DFT results

When Pt2ZrGa (space group Cmcm) is calculated with DFT (r2SCAN), the cell volume V is 267.7 Å³, the number of formula units Z is 4 and the volume per atom is 16.73 Å³.
When rhombohedral Ga2Tl2Se3Te (space group R3m) is calculated with rVV10, the unit cell volume (hexagonal axes) is 728.3 Å³, the number of formula units Z is 3 and the volume per atom is 30.35 Å³.
When ZrS2 (space group R-3m) is calculated with rVV10, the volume of the unit cell (hexagonal axes, 27 atoms) is 628.3 Å³.
When InAl3N4 (space group Pm) is calculated with DFT-PBEsol, the conventional cell volume (8 atoms) is 92.89 Å³.
We ran hybrid DFT (HSE06) on tetragonal manganese(II) molybdate (space group I41/a) and found that its volume of the conventional unit cell is 277.0 Å³ and its number of atoms in the cell is 24.
When tetragonal strontium metatantalate (space group P4/mmm) is calculated with MS0, the volume of the conventional unit cell (Z = 1) is 123.6 Å³ and the volume per atom is 13.74 Å³.
When rock salt zirconium(IV) carbide (space group Fm-3m) is calculated with DFT-PBEsol, the conventional cell volume is 101.8 Å³, the number of formula units Z is 4 and the volume per atom is 12.73 Å³.
We ran DFT-PBE on rock salt cadmium monosulfide and found that its unit cell volume is 166.8 Å³, its number of atoms in the cell is 8 and its volume per atom is 20.85 Å³.
When Pt6Al8Si (space group R-3) is calculated with hybrid DFT (HSE06), the volume of the conventional unit cell (hexagonal axes, 45 atoms) is 709.3 Å³ and the volume per atom is 15.76 Å³.
We ran PET-OMat-S (machine-learned potential) on orthorhombic MnCoF4 (manganese cobalt fluoride) (space group Cmmm) and found that its volume of the unit cell is 155.3 Å³ and its number of formula units Z is 2.
When Sn3Se2S4 (space group P-1) is calculated with PBE+D3(BJ), the volume of the unit cell (9 atoms) is 212.5 Å³ and the volume per atom is 23.62 Å³.
We ran DFT (r2SCAN) on monoclinic Mg2PtO4 (magnesium platinum oxide) (space group Cm) and found that its volume of the conventional unit cell (Z = 8) is 621.0 Å³ and its volume per atom is 11.09 Å³.
We ran DFT (r2SCAN) on UNpO5 (space group C2/c) and found that its volume of the conventional unit cell is 449.4 Å³ and its number of atoms in the cell is 28.
When BaAuBi (space group P63/mmc) is calculated with DFT-PBE, the cell volume (Z = 2) is 203.5 Å³.
When CsCl-type LaZn (space group Pm-3m) is calculated with DFT-PBE, the unit cell volume is 53.30 Å³ and the number of formula units Z is 1.
We ran rev-vdW-DF2 on α-PbO (space group P4/nmm) and found that its unit-cell volume (Z = 2) is 81.95 Å³ and its volume per atom is 20.49 Å³.
We ran GFN1-xTB (tight binding) on Al5NP4 (space group Imm2) and found that its conventional cell volume is 390.8 Å³ and its number of atoms in the cell is 20.
When monoclinic PbGe2SiSe5 (space group Cm) is calculated with DFT-PBE, the unit cell volume is 472.5 Å³ and the number of atoms in the cell is 18.
We ran DFT-PBEsol on orthorhombic ordered Al0.75In0.25P0.75Sb0.25 (space group Pmm2) and found that its volume of the unit cell (8 atoms) is 189.0 Å³.
We ran r2SCAN+rVV10 on monoclinic SnTaO4 (tin tantalum oxide) (space group C2) and found that its conventional cell volume (48 atoms) is 611.0 Å³.
We ran r2SCAN+rVV10 on monoclinic CaBa3P2Cl2 (space group Cm) and found that its cell volume V is 517.3 Å³ and its number of formula units Z is 2.
When monoclinic GaBiTa2O8 (gallium bismuth tantalum oxide) (space group Cm) is calculated with hybrid DFT (HSE06), the unit cell volume is 300.8 Å³, the number of atoms in the cell is 24 and the volume per atom is 12.53 Å³.
We ran DFT (r2SCAN) on orthorhombic intermetallic HfRhPdCu (space group Pmmm) and found that its unit cell volume is 59.27 Å³, its number of atoms in the cell is 4 and its volume per atom is 14.82 Å³.
We ran DFT (r2SCAN) on hexagonal manganese diboride (space group P6/mmm) (remark: not the ground state; doubtful) and found that its unit cell volume is 23.95 Å³ and its number of atoms in the cell is 3.
We ran hybrid DFT (HSE06) on orthorhombic YAlC (yttrium aluminum carbide) (space group Cmcm) and found that its volume of the conventional unit cell (12 atoms) is 195.2 Å³.
When tetragonal intermetallic Mo2VRh (space group P4/mmm) is calculated with rVV10, the unit cell volume (Z = 1) is 60.49 Å³.
When orthorhombic MgZnSe2 (magnesium zinc selenide) (space group Pmc21) is calculated with hybrid DFT (HSE06), the unit cell volume is 197.6 Å³ and the number of formula units Z is 2.
When monoclinic CaPtO2 (calcium platinum oxide) (space group C2/m) is calculated with hybrid DFT (HSE06), the volume of the unit cell (Z = 2) is 106.6 Å³ and the volume per atom is 13.32 Å³.
We ran PET-OMat-S (machine-learned potential) on orthorhombic intermetallic SrBi2 (space group Cmcm) and found that its volume of the conventional unit cell (Z = 4) is 415.4 Å³.
When tetragonal Er2HgSb2 (erbium mercury antimonide) (space group P4/nmm) is calculated with DFT (r2SCAN), the unit cell volume is 279.6 Å³ and the number of atoms in the cell is 10.
We ran rev-vdW-DF2 on monoclinic SnGe3Se4 (space group Pm) and found that its conventional cell volume is 194.8 Å³ and its number of formula units Z is 1.
When vacancy-ordered double perovskite cesium hexabromotellurate(IV) is calculated with DFT-PBE, the unit cell volume (Z = 4) is 1453 Å³.